compound, symmetry, theory, result
OTi₂Zr₂, "P4/mmm, No. 123", SevenNet-0 (machine-learned potential), unit-cell volume 83.73 Å³; number of atoms in the cell 5
Sr₂MgWO₆ (strontium magnesium tungstate), "P4/mcc, No. 124", DFT (PBEsol), unit-cell volume (20 atoms) 249.0 Å³
omega-phase titanium, -, SevenNet-l3i5 (machine-learned potential), unit-cell volume (3 atoms) 51.04 Å³
Ir4SeS3F4, R3m, PET-MAD-S 1.6+D3(BJ) (machine-learned potential), "unit-cell volume (hexagonal axes, Z = 3) 592.3 Å³; volume per atom 16.45 Å³"
Bi₃K₂Pb, "R-3m, No. 166", DFT (r2SCAN), unit-cell volume (hexagonal axes) 647.3 Å³; number of atoms in the cell 18
Cu₃SbTe₄, "P-43m, No. 215", PET-OMAD-S (machine-learned potential), unit-cell volume (8 atoms) 192.5 Å³; volume per atom 24.06 Å³
AlInGaTe2S2, Pm, DFT (PBE), unit-cell volume 396.4 Å³; number of atoms in the cell 14
Mg₂O₆SiTi, "R3, No. 146", r²SCAN+rVV10, "unit-cell volume (hexagonal axes, 30 atoms) 281.8 Å³; volume per atom 9.394 Å³"
PdSb4, Ccce, r²SCAN+rVV10, unit-cell volume 499.7 Å³; number of formula units Z 4
BiO₆Sn₂Ta, "R-3, No. 148", DFT (PBEsol), unit-cell volume (hexagonal axes) 445.4 Å³; number of atoms in the cell 30
LiZrCu4, F-43m, PET-OMAD-S (machine-learned potential), unit-cell volume (Z = 4) 324.7 Å³
FeGeMn, "Pmmn, No. 59", DFT (PBEsol), unit-cell volume 75.69 Å³; number of atoms in the cell 6; volume per atom 12.62 Å³
TiMoN2, P-6m2, PET-MAD-S 1.6 (machine-learned potential), unit-cell volume (4 atoms) 38.44 Å³
ScTaO4, P21/c, hybrid DFT (HSE06), unit-cell volume (Z = 4) 279.8 Å³; volume per atom 11.66 Å³
CNbTa, "P2₁/m, No. 11", PET-OMat-S (machine-learned potential), unit-cell volume (Z = 4) 169.5 Å³
AuGeRhS₄, "Imma, No. 74", MACE-MPA-0 (machine-learned potential), unit-cell volume (28 atoms) 540.7 Å³
hcp Sn, P63/mmc, GFN1-xTB (tight binding), unit-cell volume 40.12 Å³; number of atoms in the cell 2; volume per atom 20.06 Å³
Ra₂AlCmO₅, "P2₁/m, No. 11", DFT (r2SCAN), unit-cell volume (18 atoms) 312.7 Å³
2H-molybdenum ditelluride, "P6₃/mmc, No. 194", r²SCAN+rVV10, unit-cell volume 154.7 Å³; number of atoms in the cell 6
YTaO₄ (yttrium tantalate), "C2/m, No. 12", AM05, unit-cell volume (24 atoms) 363.2 Å³
RbNaPb2Sb2, Cm, DFT-LDA, unit-cell volume 402.1 Å³; number of formula units Z 2
AlHgIn, "F-43m, No. 216", DFT (PBEsol), unit-cell volume (Z = 4) 283.9 Å³; volume per atom 23.66 Å³
L12 FeNi₃, -, DFT (PBEsol), unit-cell volume 42.44 Å³; number of atoms in the cell 4; volume per atom 10.61 Å³
θ-CuGa₂, "P4/mmm, No. 123", DFT (PBE), unit-cell volume (3 atoms) 47.92 Å³
Co₄Fe₃Ge, "P4/mmm, No. 123", DFT (r2SCAN), unit-cell volume 92.40 Å³; number of atoms in the cell 8
Ga₃Ni₃Si₄, "Im-3m, No. 229", DFT (r2SCAN), unit-cell volume (40 atoms) 540.0 Å³; volume per atom 13.50 Å³
Cd₄MgTe₇Zn₂, "Imm2, No. 44", DFT (r2SCAN), unit-cell volume (Z = 2) 925.0 Å³; volume per atom 33.03 Å³
C₁₃H₁₅NO₄Zn, "P-1, No. 2", r²SCAN+rVV10, unit-cell volume (68 atoms) 599.1 Å³; volume per atom 8.810 Å³
KMn₃O₆, "C2/m, No. 12", DFT (PBEsol), unit-cell volume 264.6 Å³; number of atoms in the cell 20
Rb₃SbSeTe₃, "R3m, No. 160", DFT (PBEsol), "unit-cell volume (hexagonal axes, Z = 3) 954.2 Å³"
ordered Ge₀.₅Si₀.₅O₂, "P2, No. 3", rigid-ion Morse (force field), unit-cell volume 259.7 Å³; number of atoms in the cell 18
K2O, Fm-3m, PET-MAD-S 1.6 (machine-learned potential), unit-cell volume 258.0 Å³; number of atoms in the cell 12